DFT results

1. ZrSe2 [#62]: DFT (r2SCAN) conventional cell volume 253.9 Å³, number of atoms in the cell 12